Simulation summary

[r²SCAN with HSE06 band edges] AgMoO2(PO4) (P2_1/c, monoclinic), Ta on the Mo site, at (0.38, 0.6, 0.13), Wyckoff 4e, for the growth condition that minimizes the defect's E_f: E_f(q = 0, E_F = E_VBM) = 1.98 eV, E_f(q = -1, E_F = E_VBM) = 3.28 eV
[r²SCAN with HSE06 band edges] AgInS2 (Pna2_1, orthorhombic), In vacancy, under the most favorable growth conditions for the defect: E_f(q = -3, E_F = E_VBM) = 6.10 eV